Calculated properties

compound & symmetry & system & functional & result \\
\hline
SrMgGa2Al & No. 119 & - & DFT (PBEsol) & resistivity–mean free path product in the basal plane 17.16 10⁻¹⁶ Ω m²; ρλ along the c-axis 32.48 10⁻¹⁶ Ω m²; Poisson's ratio from the Hill-averaged bulk and shear moduli 0.189; polycrystalline longitudinal sound velocity 5.071 km/s; transverse elastic wave velocity in the polycrystal 3.140 km/s; Debye temperature (elastic) 369.3 K \\
Pt2Si & No. 139 & +1% axial strain in the [001] direction & r2SCAN meta-GGA & resistivity–mean free path product in the basal plane 16.83 10⁻¹⁶ Ω m²; ρλ along the c-axis 6.387 10⁻¹⁶ Ω m²; E(ε) − E(0) 0.949 meV/atom; tension-positive uniaxial stress 1.900 GPa \\
LaAuZn2 & No. 160 & - & r2SCAN meta-GGA & resistivity–mean free path product in the basal plane 10.10 10⁻¹⁶ Ω m²; ρλ along the c-axis 23.52 10⁻¹⁶ Ω m² \\
Y2PtCu & No. 123 & - & r2SCAN meta-GGA & resistivity–mean free path product in the basal plane 10.19 10⁻¹⁶ Ω m²; ρλ along the c-axis 8.942 10⁻¹⁶ Ω m² \\